{"formula": "BaNi2Ge2O7", "sg": "I4/mmm", "xc": "AM05", "remark": "not the ground state", "magnetic moment [μB per formula unit]": 3.71}
{"formula": "RePbO4Cl", "sg": "Pmn21, orthorhombic", "xc": "HSE06+D3", "magnetic moment [μB per formula unit]": 0.00}